## Cr23C6 in Fm-3m
rVV10 results
total spin moment: 0.00 μB per formula unit

## rock-salt CoO
DFT (PBE) results
remark: not the ground state
total spin moment: 2.89 μB per formula unit